Simulation summary

1. orthorhombic Ag<sub>4</sub>HgF<sub>12</sub> (No. 71): r2SCAN magnitude of the spin contribution to the silver magnetic moment in the presence of SOC 0.49 μB
2. Mg3Sb2 (P-3m1), Sb vacancy: DD-RSH-CAM (remark: further charges may be stable) trap level E<sub>t</sub> − E<sub>v</sub> (+/0) 0.62 eV, trap depth E<sub>c</sub> − E<sub>t</sub> (+/0) 0.00 eV
3. paraguanajuatite (Bi<sub>2</sub>Se<sub>3</sub>), bismuth vacancy: r2SCAN+rVV10 with HSE06 band edges trap level E<sub>t</sub> − E<sub>v</sub> (+/3−) 0.35 eV, trap depth E<sub>c</sub> − E<sub>t</sub> (+/3−) 0.47 eV
4. orthorhombic Sr<sub>2</sub>RhAuAl<sub>4</sub> (No. 38): r2SCAN 4d-projected electron count per Rh site in the occupied bands 8.6, Rh 4d-band center vs. E<sub>F</sub> (occupied states) -2.70 eV, 5d-projected electron count per Au site in the occupied bands 9.6, Au 5d-band center vs. E<sub>F</sub> (occupied states) -5.78 eV, 3p-projected electron count per Al site in the occupied bands 2.5, Al 3p-band center vs. E<sub>F</sub> (occupied states) -2.72 eV
5. orthorhombic Ba<sub>3</sub>FeS<sub>5</sub> (No. 62): r2SCAN+rVV10 mean Bader basin volume V<sub>Bader</sub> of Ba 26.1 Å³, mean Bader basin volume V<sub>Bader</sub> of Fe 10.9 Å³, mean Bader basin volume V<sub>Bader</sub> of S 30.3 Å³
6. tetragonal NbMo<sub>7</sub> (No. 123): r2SCAN (remark: metallic, and in good metals electrons carry most of the heat) electronic heat conductivity λ<sub>e</sub> at 300 K by the Wiedemann–Franz–Lorenz law 110 W/(m·K), K/G 2.19, P-wave velocity V<sub>P</sub> 6.47 km/s, shear wave velocity 3.45 km/s, average sound velocity 3.85 km/s, Debye temperature 456 K, minimum lattice thermal conductivity 1.2 W/(m·K)
7. monoclinic CuCo<sub>2</sub>O<sub>3</sub>(OH) (No. 11): r2SCAN+U density 5.83 g cm⁻³
8. monoclinic Sc<sub>4</sub>In<sub>5</sub>Al<sub>2</sub> (No. 10): r2SCAN elastic tensor component C<sub>11</sub> 138 GPa, elastic tensor component C<sub>12</sub> 44.4 GPa, elastic tensor component C<sub>13</sub> 44.4 GPa, elastic tensor component C<sub>22</sub> 112 GPa, elastic tensor component C<sub>23</sub> 53.8 GPa, elastic tensor component C<sub>33</sub> 136 GPa
9. monoclinic Ag<sub>3</sub>SbSe<sub>3</sub> (No. 14): r2SCAN+SOC valence-band spin-splitting energy 0.00 meV, valence-band spin-splitting constant 0.00 eV Å, SOC-induced conduction-band spin splitting 0.00 meV, spin-splitting coefficient α<sub>CB</sub> 0.00 eV Å
10. Mg3ZnO (Pm-3m): SevenNet-0 (machine-learned potential) (remark: without LO-TO splitting) highest Γ-point phonon frequency 438 cm⁻¹
11. LiInSi2O6 (C2/c), at 300 K: r2SCAN κ<sub>L</sub> 7.7 W/(m·K), lattice contribution to thermal conductivity in the isotopically pure limit 7.7 W/(m·K), κ<sub>lat</sub> (grain size 100 nm) 5.1 W/(m·K), thermal diffusivity α (lattice only) 3.2 mm²/s, heat capacity at constant volume (C<sub>v</sub>) 2.44 MJ/(m³ K), anharmonic phonon line width in % of frequency (heat-capacity-weighted average) 1.9
12. C15 MgCu<sub>2</sub>: PBEsol bulk modulus K 105 GPa; vs experimental value: bulk modulus 88 GPa